Computed values

When Ca1 H1 Mn1 P1 (P4/nmm, #129) is calculated with r2SCAN, the basal-plane hole effective mass is 1.1 m₀ and the mh* along c is 1.1 m₀.
We ran r2SCAN+rVV10 on Cr1 Ga2 S4 (P-1, #2) and found that its Vzz at the Ga nucleus is -5.53 ×10²¹ V/m², its EFG asymmetry (Ga) is 0.12, its modulus of the gallium nuclear quadrupole coupling e²Qq/h is 22.9 MHz, its highest pure quadrupole resonance frequency of gallium is 11.5 MHz, its Vzz at the Cr nucleus is -4.48 ×10²¹ V/m² and its EFG asymmetry (Cr) is 0.16.
We ran r2SCAN on B2 C1 Fe2 La2 (C2/m, #12) and found that its g(EF) is 0.52 per eV per atom.
When Ba2 F6 Zn1 (P21/c, #14) is calculated with r2SCAN, the calculated band gap Eg is 6.16 eV.
When the (11-20) facet of Cr1 Mn2 O6 Sb1 (R3, #146) is calculated with r2SCAN+U+rVV10 (remark: from the mean of two faces 0.4 eV apart), the E_vac − E_VBM (semilocal DFT) is 6.11 eV and the surface electron affinity χ from a semilocal functional is 3.96 eV.
When RaZnS2 (Cmcm) is calculated with r2SCAN+rVV10, the calculated minimum direct band gap with spin-orbit coupling is 2.40 eV.
We ran r2SCAN on K2AlF5·H2O (Cmcm, #63) and found that its modulus of the aluminum nuclear quadrupole coupling e²Qq/h is 9.76 MHz, its highest pure quadrupole resonance frequency of aluminum is 2.90 MHz, its Vzz at the O nucleus is -13.6 ×10²¹ V/m², its EFG asymmetry (O) is 0.88, its modulus of the oxygen nuclear quadrupole coupling e²Qq/h is 8.43 MHz and its highest pure quadrupole resonance frequency of oxygen is 2.27 MHz.
When Cmcm HfGe2(021) on P63/mmc Cr2AlC(0001) is calculated with r2SCAN+rVV10, the W_sep is 3.87 J m-2, the minimum interfacial distance is 2.30 Å and the work function difference (HfGe2 minus Cr2AlC) is -0.0456 eV.
We ran r2SCAN on Hf3N (P6322) and found that its ħω_max is 67 meV.
When Al3 Ca2 Pd1 (R-3m, #166) is calculated with r2SCAN, the unscreened Drude ħω_p is 5.03 eV, the minimum unscreened plasma energy over polarizations is 4.66 eV, the position of the lowest plasmon resonance is 13.19 eV, the localised surface plasmon Q factor (−ε1/ε2) for 633 nm light is 0.65, the solar absorptance at zero transmittance is 33 % and the visible transmittance T_vis at a film thickness of 10 nm is 30 %.
When Ca1 Ga1 La1 (Cmcm, #63) is calculated with r2SCAN, the imaginary part of the interband dielectric function at 0.5 eV is 49, the imaginary part of the interband dielectric function at 0.75 eV is 40, the imaginary part of the interband dielectric function at 1 eV is 26, the imaginary part of the interband dielectric function at 1.25 eV is 22, the imaginary part of the interband dielectric function at 1.5 eV is 17 and the imaginary part of the interband dielectric function at 2 eV is 15.
We ran r2SCAN on Al1 Y2 Zn3 (Imm2, #44) and found that its real relative permittivity (n² − k²) at 633 nm is -6.4 and its imaginary part of the dielectric function at 633 nm is 7.8.
We ran r2SCAN on B4 Co5 Mg2 (Fmmm, #69) and found that its θCW is 136 K.
When Co2VAl (Fm-3m) is calculated with r2SCAN, the reflectivity for light of wavelength 450 nm is 66 %, the reflectivity for light of wavelength 550 nm is 67 %, the reflectivity for light of wavelength 633 nm is 60 % and the reflectivity for light of wavelength 650 nm is 58 %.
When Ba1 Hf1 Li2 O4 (I-42m, #121) (at the lattice parameters of Li2BaTiO4) is calculated with MACE-MPA-0 (machine-learned potential), the lowest zone-centre optic mode frequency (negative when imaginary) is 127.8 cm⁻¹.
We ran HSE06+SOC on positive charge carriers (holes) in Ag1 Sc1 Sn1 (P-62m, #189) and found that its Seebeck coefficient at 900 K and a carrier concentration of 1e+18 cm⁻³ is -4 μV K⁻¹, its Seebeck coefficient at 900 K and a carrier concentration of 1e+19 cm⁻³ is -4 μV K⁻¹, its Seebeck coefficient at 900 K and a carrier concentration of 1e+20 cm⁻³ is 0 μV K⁻¹ and its Seebeck coefficient at 900 K and a carrier concentration of 1e+21 cm⁻³ is 47 μV K⁻¹.